Simulation summary

Calculations on LaMg2Pd2Sn2 (space group R-3m, No. 166) with r2SCAN meta-GGA yield a DOS at the Fermi level (SOC included) of 0.45 per eV per atom.
Calculations on PtAu5 (space group Cmmm, No. 65) with r2SCAN meta-GGA yield a DOS at the Fermi level (SOC included) of 0.37 per eV per atom.
Calculations on Ni3Pt (space group P4/mmm, No. 123) with r2SCAN meta-GGA yield a DOS at the Fermi level (SOC included) of 1.32 per eV per atom and an E_coh with spin-orbit coupling of 4.73 eV atom⁻¹.
With r2SCAN meta-GGA, we obtain for SrAu3Ga5 (space group Cmcm, No. 63) a DOS at the Fermi level (SOC included) of 0.27 per eV per atom.
With r2SCAN meta-GGA, we obtain for Y2FePt3Si4 (space group P-4m2) a DOS at the Fermi level (SOC included) of 0.42 per eV per atom and an E_coh with spin-orbit coupling of 5.70 eV atom⁻¹.
Calculations on In5SnBi4 (space group P4/mmm, No. 123) with r2SCAN+rVV10 yield a DOS at the Fermi level (SOC included) of 0.49 per eV per atom.
With r2SCAN meta-GGA, we obtain for NiRh2Te2 (space group Ibam, No. 72) a DOS at the Fermi level (SOC included) of 0.35 per eV per atom.
Calculations on DyY2In3Te6 (space group C2/m, No. 12) with r2SCAN+rVV10 yield a DOS at the Fermi level (SOC included) of 0.016 per eV per atom.
With r2SCAN meta-GGA, we obtain for In4Sn (space group C2/m) a DOS at the Fermi level (SOC included) of 0.43 per eV per atom.
Calculations on Fe2Pd7Pt2 (space group P-1, No. 2) with r2SCAN meta-GGA yield a DOS at the Fermi level (SOC included) of 0.66 per eV per atom.
With r2SCAN meta-GGA, we obtain for Ba2MgIn4Sn3 (space group P-4m2, No. 115) a DOS at the Fermi level (SOC included) of 0.36 per eV per atom.
Calculations on Sr3Pt3Ga (space group C2/m, No. 12) with r2SCAN meta-GGA yield a DOS at the Fermi level (SOC included) of 0.37 per eV per atom.
Calculations on Ir7Pt (space group Fm-3m, No. 225) with r2SCAN meta-GGA yield a DOS at the Fermi level (SOC included) of 1.02 per eV per atom and an E_coh with spin-orbit coupling of 6.18 eV atom⁻¹.
With r2SCAN+rVV10, we obtain for Cu2GeSiTe4 (space group Fmm2, No. 42) a DOS at the Fermi level (SOC included) of 0.03 per eV per atom.
Calculations on Y2IrGa3 (space group Cm, No. 8) with r2SCAN meta-GGA yield a DOS at the Fermi level (SOC included) of 0.56 per eV per atom.
Calculations on Ca2Ir2GaSn3 (space group Cm, No. 8) with r2SCAN meta-GGA yield a DOS at the Fermi level (SOC included) of 0.40 per eV per atom.